r2SCAN+U predicts that KNaPuCl6 (space group P-31c, trigonal) has a total magnetic moment of 4.00 μB per formula unit.